First-principles data

At the r²SCAN+rVV10 level, CrSeS (P6_3mc) shows a Bader volume averaged over Cr sites of 9.5 Å^3, a Bader volume averaged over Se sites of 24.1 Å^3 and a Bader volume averaged over S sites of 22.3 Å^3. According to r2SCAN, CaRh2IrC (P4/mmm) has a Bader volume averaged over Ca sites of 11.1 Å^3, a Bader volume averaged over Rh sites of 16.8 Å^3, a Bader volume averaged over Ir sites of 18.9 Å^3 and a Bader volume averaged over C sites of 7.5 Å^3. At the r²SCAN+rVV10 level, La5Ga2Te2 (Cmce) shows a Bader volume averaged over La sites of 26.5 Å^3, a Bader volume averaged over Ga sites of 32.1 Å^3 and a Bader volume averaged over Te sites of 42.2 Å^3. According to r2SCAN, Er2Ni2Sn (P4/mbm) has a Bader volume averaged over Er sites of 15.6 Å^3, a Bader volume averaged over Ni sites of 18.2 Å^3 and a Bader volume averaged over Sn sites of 27.2 Å^3. According to r²SCAN+rVV10, RbNbS6 (Cc) has a Bader volume averaged over Rb sites of 27.5 Å^3, a Bader volume averaged over Nb sites of 11.5 Å^3 and a Bader volume averaged over S sites of 26.3 Å^3. According to r²SCAN+rVV10, W2MoSe6 (P-6m2) has a Bader volume averaged over W sites of 14.2 Å^3, a Bader volume averaged over Mo sites of 13.8 Å^3 and a Bader volume averaged over Se sites of 24.9 Å^3. At the r²SCAN+rVV10 level, Rb4BiPu3Se8 (R-3m) shows a Bader volume averaged over Rb sites of 28.6 Å^3, a Bader volume averaged over Bi sites of 24.2 Å^3, a Bader volume averaged over Pu sites of 22.0 Å^3 and a Bader volume averaged over Se sites of 37.8 Å^3. At the r2SCAN level, Y2MnGa10 (I4/mmm) shows a Bader volume averaged over Y sites of 17.3 Å^3, a Bader volume averaged over Mn sites of 13.6 Å^3 and a Bader volume averaged over Ga sites of 19.4 Å^3. At the r2SCAN level, Sr2NF (I4_1/amd) shows a Bader volume averaged over Sr sites of 18.6 Å^3, a Bader volume averaged over N sites of 22.2 Å^3 and a Bader volume averaged over F sites of 16.4 Å^3. According to r2SCAN, LiInSnO4 (Imma) has a Bader volume averaged over Li sites of 3.7 Å^3, a Bader volume averaged over In sites of 11.7 Å^3, a Bader volume averaged over Sn sites of 10.1 Å^3 and a Bader volume averaged over O sites of 15.9 Å^3. At the r2SCAN level, ScTiRh (P4/nmm) shows a Bader volume averaged over Sc sites of 14.0 Å^3, a Bader volume averaged over Ti sites of 12.4 Å^3 and a Bader volume averaged over Rh sites of 24.1 Å^3. According to r2SCAN, CrMnFe2 (Immm) has a Bader volume averaged over Cr sites of 11.9 Å^3, a Bader volume averaged over Mn sites of 12.3 Å^3 and a Bader volume averaged over Fe sites of 12.7 Å^3.